Calculated properties

Zn₄CdO₅ [I-4m2, No. 119]; HSE06; cell volume (20 atoms) 254.2 Å³; volume per atom 12.71 Å³
manganese sulfide (MnS) [Amm2, No. 38]; r²SCAN; unit cell volume (Z = 6) 253.9 Å³
full-Heusler AlFe₂Ta; PET-MAD-S 1.6+D3(BJ) (machine-learned potential); unit cell volume (16 atoms) 199.3 Å³
HfMg₄N₄ [P-43m, No. 215]; PET-OMAD-S (machine-learned potential); unit cell volume (Z = 1) 117.0 Å³
Co₃HfB₂ [P6/mmm, No. 191]; r²SCAN; unit cell volume (6 atoms) 60.18 Å³
cesium hexafluorogermanate (Cs₂GeF₆) [Fm-3m, No. 225]; r²SCAN; volume of the conventional unit cell 723.2 Å³; number of formula units Z 4
Heusler SnMnRh₂; r²SCAN+D4; unit cell volume (16 atoms) 242.1 Å³; volume per atom 15.13 Å³
ZnPt₃ [Cmmm, No. 65]; r²SCAN+SOC; cell volume V (8 atoms) 118.3 Å³; volume per atom 14.79 Å³
zinc blende tungsten carbide; PBE; volume of the unit cell (Z = 4) 103.6 Å³; volume per atom 12.95 Å³
barium tungstate (BaWO₄) [Cmcm, No. 63]; r²SCAN; cell volume V (Z = 4) 341.4 Å³; volume per atom 14.22 Å³
ZnBeI₂Br₂ [C2, No. 5]; r²SCAN+D3(BJ); volume of the conventional unit cell 396.4 Å³; number of atoms in the cell 12
NiV2 [Fm-3m]; RPBE; volume of the conventional unit cell (Z = 4) 178.6 Å³
rhombohedral BaTiO3 [R3m]; HSE06; volume of the unit cell (hexagonal axes) 194.1 Å³; number of formula units Z 3; volume per atom 12.94 Å³
InFeIr2O7 [Imma]; PBEsol (remark: not the ground state); conventional cell volume (Z = 4) 477.3 Å³
TlRb₅C₂O₆F₂ [Pm, No. 6]; r²SCAN; conventional cell volume (Z = 1) 297.4 Å³
CuPt-ordered GaInSb₂ [R3m, No. 160]; MACE-MPA-0 (machine-learned potential); unit cell volume (hexagonal axes) 395.6 Å³; number of formula units Z 3
AsSBr [P21/m]; PBEsol+D3(BJ); cell volume (6 atoms) 138.5 Å³
Y3GaO [Pnma]; r²SCAN; unit cell volume 425.0 Å³; number of formula units Z 4; volume per atom 21.25 Å³
TiMgTeO₆ [P4₂nm, No. 102]; r²SCAN+U; unit-cell volume (18 atoms) 194.4 Å³; volume per atom 10.80 Å³
HgAcO₆I [P312, No. 149]; r²SCAN+D3(BJ); conventional cell volume (Z = 1) 140.0 Å³
V5CoSi2 [P-4m2]; r²SCAN; unit-cell volume 98.16 Å³; number of formula units Z 1
WHgI₆ [P-1, No. 2]; r²SCAN+rVV10; unit cell volume (48 atoms) 1966 Å³; volume per atom 40.96 Å³
Mo₄WNb [Cmmm, No. 65]; HSE06; cell volume 189.9 Å³; number of atoms in the cell 12
Nb₂KCsO₆ [P4/mmm, No. 123]; r²SCAN; unit-cell volume 133.8 Å³; number of formula units Z 1
Sr2ZrSnO6 [I4/m]; r²SCAN; cell volume (Z = 2) 273.0 Å³
MoTi₃N₅ [P2/m, No. 10]; r²SCAN; volume of the conventional unit cell (36 atoms) 355.7 Å³
lanthanum yttrium oxide (LaYO₃) [P-6m2, No. 187]; MACE-MPA-0+D3(BJ) (machine-learned potential); volume of the conventional unit cell 103.3 Å³; number of formula units Z 1
Au2SiSe3 [Cmc21]; PBEsol; conventional cell volume 608.3 Å³; number of formula units Z 4; volume per atom 25.35 Å³
CrRb₂F₄ [P2₁/c, No. 14]; r²SCAN+U+rVV10; volume of the conventional unit cell 255.6 Å³; number of formula units Z 2
strontium hafnium sulfide (SrHfS₃) [R-3, No. 148]; PBEsol; volume of the conventional unit cell (hexagonal axes, 30 atoms) 733.7 Å³
Zn₁₅Mg₂Sr₂ [R-3m, No. 166]; r²SCAN; volume of the conventional unit cell (hexagonal axes) 977.0 Å³; number of formula units Z 3
PtTiSnSe₆ [P-31c, No. 163]; rev-vdW-DF2; unit cell volume (18 atoms) 424.5 Å³